Within r2SCAN+rVV10, C11H10N2O2S2 [P-1] is found to have an elastic modulus c11 of 18.8 GPa, an elastic modulus c12 of 8.5 GPa, an elastic modulus c13 of 11.4 GPa, an elastic modulus c22 of 25.8 GPa, an elastic modulus c23 of 11.2 GPa and an elastic modulus c33 of 23.3 GPa.

Zn2CoMn9N12(0001) surface [P3m1] was studied in DFT (r2SCAN), where its surface energy σ equals 1.10 J/m2.

CaNi2Sb2 [I4/mmm] was studied in DFT (r2SCAN), where its DOS(EF) equals 0.45 per eV per atom.

Mg3Cd2ZnSe6 [P-4m2] was studied in GLLB-SC, where its calculated Eg (direct) equals 2.981 eV.

The (100) surface of Mn3Pd7 [C2/m] (6.8 Å film) was studied in DFT (PBEsol) (remark: not the ground state), where its calculated VBM–CBM gap equals 0.00 eV.

Within r2SCAN with HSE06 band edges, a F-for-O substitution (F_{O}) in Ti2O(PO4)2 [P-1] (2i site at (0.25, 1.0, 0.11)) (remark: further charges may be stable) is found to have a number of unpaired electrons in the +1 charge state of 0.00 and a number of unpaired electrons in the 0 charge state of 1.

MnN2Cl2 [C2/m] was studied in hybrid DFT (HSE06) (remark: not the ground state), where its calculated largest spacing between adjacent energy levels near the Fermi level equals 4.592 eV, its calculated energy of the lowest unoccupied state relative to the highest occupied state equals 4.592 eV and its highest spin magnetic moment among all atomic sites equals 4.618 μ_B.

Within r2SCAN+rVV10, AlSe [P63/mmc] is found to have an Al 3p electron count per atom (filled states) of 1.8, a Se 4p electron count per atom (filled states) of 4.5 and a band center ε_4p − E_VBM of occupied Se states of -3.27 eV.

Within r2SCAN+rVV10, amorphous Al0.56Si0.34Y0.1O1.67 (remark: a learned potential made the glass) is found to have a Cahill minimum lattice thermal conductivity at 300 K of 1.2 W/m-K, a Cahill minimum lattice thermal conductivity κ_min at high temperature of 1.5 W/m-K, a longitudinal speed of sound of 6.63 km/s and a transverse sound velocity of 3.71 km/s.

A F-for-Te substitution (F_{Te}) in Ge3TeSe2 [P3m1] (Δμ at the growth limit of lowest defect ΔHf) was studied in r2SCAN+rVV10 with HSE06 band edges, where its formation energy with the Fermi level at midgap equals 1.49 eV.

CuFeV2O7 [C2] was studied in r2SCAN+U, where its electron density-of-states effective mass equals 9.4 m_0, its effective density of states at the conduction band edge at 300 K equals 7.2e+20 per cm³, its energy of the next same-spin conduction band above the lowest conduction band equals 0.01 eV, its mh equals 19 m_0, its hole DOS mass mdh equals 14 m_0 and its effective density of states in the valence band at 300 K equals 1.4e+21 per cm³.

ZrSn2S2Se4 [P3m1] ([0001] axis strained uniaxially by -2.4%) was studied in MACE-MPA-0+D3(BJ) (machine-learned potential), where its softest optical mode frequency at q = 0 (negative if unstable) equals 20.31 cm⁻¹.

CeHf7O16 [P-1] (for T = 300 K) was studied in DFT (r2SCAN), where its lattice thermal conductivity equals 5.0 W/m-K, its isotope-pure lattice thermal conductivity (LTC) equals 5.0 W/m-K, its lattice thermal conductivity of a polycrystal with 100 nm grains equals 3.8 W/m-K, its thermal diffusivity due to phonons equals 1.9 mm²/s, its isochoric heat capacity per unit volume equals 2.67 MJ/(m³ K) and its heat-capacity-weighted mean anharmonic linewidth relative to frequency (%) equals 1.9.

Within DFT (r2SCAN), La3Pb [Pm-3m] is found to have a formation enthalpy of -0.49 eV atom⁻¹.

SrIrAl3 [Imma] was studied in DFT (r2SCAN), where its L* (CIELAB colour) equals 74, its redness (a*) equals 2, its CIELAB yellow-blue coordinate b* equals -1 and its metric chroma C*ab equals 2.

HfZr3CN2 [Imm2] was studied in DFT (r2SCAN), where its DOS near EF (about ±0.2 eV) equals 0.583 states/eV per atom.